platinum ditelluride (P63mc)
functional: r2SCAN+rVV10
imaginary part of the interband dielectric function at 0.5 eV: 11
imaginary part of the interband dielectric function at 0.75 eV: 22
imaginary part of the interband dielectric function at 1 eV: 28
imaginary part of the interband dielectric function at 1.25 eV: 26
imaginary part of the interband dielectric function at 1.5 eV: 32
imaginary part of the interband dielectric function at 2 eV: 23

Ir4NbLa2Ge3 (P-4m2)
functional: DFT-r2SCAN
imaginary part of the interband dielectric function at 3 eV: 18
imaginary part of the interband dielectric function at 5 eV: 11

Au3Pd2La (Imm2)
functional: DFT-r2SCAN
imaginary part of the interband dielectric function at 0.5 eV: 22
imaginary part of the interband dielectric function at 0.75 eV: 25
imaginary part of the interband dielectric function at 1 eV: 26
imaginary part of the interband dielectric function at 1.25 eV: 33
imaginary part of the interband dielectric function at 1.5 eV: 35
imaginary part of the interband dielectric function at 2 eV: 26

Sn4Ba3Ge2 (C2/m)
functional: DFT-r2SCAN
imaginary part of the interband dielectric function at 3 eV: 18
imaginary part of the interband dielectric function at 5 eV: 6.9

Cu6AlSn (Pmm2)
functional: DFT-r2SCAN
imaginary part of the interband dielectric function at 3 eV: 14
imaginary part of the interband dielectric function at 5 eV: 6.6

Zn3AuPt2Hf3 (P-62m)
functional: DFT-r2SCAN
imaginary part of the interband dielectric function at 3 eV: 13
imaginary part of the interband dielectric function at 5 eV: 9.8

CaAu3InAl (C2/c)
functional: DFT-r2SCAN
imaginary part of the interband dielectric function at 0.5 eV: 97
imaginary part of the interband dielectric function at 0.75 eV: 69
imaginary part of the interband dielectric function at 1 eV: 48
imaginary part of the interband dielectric function at 1.25 eV: 40
imaginary part of the interband dielectric function at 1.5 eV: 30
imaginary part of the interband dielectric function at 2 eV: 18

BiZrHfAs (P-6m2)
functional: DFT-r2SCAN
imaginary part of the interband dielectric function at 0.5 eV: 57
imaginary part of the interband dielectric function at 0.75 eV: 41
imaginary part of the interband dielectric function at 1 eV: 33
imaginary part of the interband dielectric function at 1.25 eV: 28
imaginary part of the interband dielectric function at 1.5 eV: 20
imaginary part of the interband dielectric function at 2 eV: 16

Ga2Pd4MnCr (P4/mmm)
functional: DFT-r2SCAN
imaginary part of the interband dielectric function at 0.5 eV: 46
imaginary part of the interband dielectric function at 0.75 eV: 38
imaginary part of the interband dielectric function at 1 eV: 32
imaginary part of the interband dielectric function at 1.25 eV: 31
imaginary part of the interband dielectric function at 1.5 eV: 25
imaginary part of the interband dielectric function at 2 eV: 23

Pt4Pd3Ta2 (C2/m)
functional: DFT-r2SCAN
imaginary part of the interband dielectric function at 3 eV: 25
imaginary part of the interband dielectric function at 5 eV: 9.3

Sn2AlAu2 (Cmc21)
functional: DFT-r2SCAN
imaginary part of the interband dielectric function at 0.5 eV: 74
imaginary part of the interband dielectric function at 0.75 eV: 45
imaginary part of the interband dielectric function at 1 eV: 34
imaginary part of the interband dielectric function at 1.25 eV: 44
imaginary part of the interband dielectric function at 1.5 eV: 37
imaginary part of the interband dielectric function at 2 eV: 22

GaRhNb2 (Pmmm)
functional: DFT-r2SCAN
imaginary part of the interband dielectric function at 3 eV: 19
imaginary part of the interband dielectric function at 5 eV: 11

Sc6As2P3Se (C2/m)
functional: DFT-r2SCAN
imaginary part of the interband dielectric function at 3 eV: 11
imaginary part of the interband dielectric function at 5 eV: 8.9

PtPd2Ti (Cmcm)
functional: DFT-r2SCAN
imaginary part of the interband dielectric function at 0.5 eV: 14
imaginary part of the interband dielectric function at 0.75 eV: 23
imaginary part of the interband dielectric function at 1 eV: 33
imaginary part of the interband dielectric function at 1.25 eV: 42
imaginary part of the interband dielectric function at 1.5 eV: 48
imaginary part of the interband dielectric function at 2 eV: 42

In2LaCa3 (Pmc21)
functional: DFT-r2SCAN
imaginary part of the interband dielectric function at 0.5 eV: 45
imaginary part of the interband dielectric function at 0.75 eV: 34
imaginary part of the interband dielectric function at 1 eV: 35
imaginary part of the interband dielectric function at 1.25 eV: 29
imaginary part of the interband dielectric function at 1.5 eV: 23
imaginary part of the interband dielectric function at 2 eV: 15

Ga4RhCa (Pmma)
functional: DFT-r2SCAN
imaginary part of the interband dielectric function at 3 eV: 15
imaginary part of the interband dielectric function at 5 eV: 7.9